Within r2SCAN+rVV10, CuCF$_6$ [No. 140] is found to have a conventional cell volume of 409.9 Å³ and a number of atoms in the cell of 32.